DFT results

compound  symmetry  functional  hole-band spin splitting [meV]  valence-band spin-splitting constant [eV Å]  conduction-band spin splitting [meV]  coefficient α of the linear-in-k spin splitting in the conduction band [eV Å]
MoCa2BaO6  R-3  r2SCAN+SOC  0.00  0.00  0.00  0.00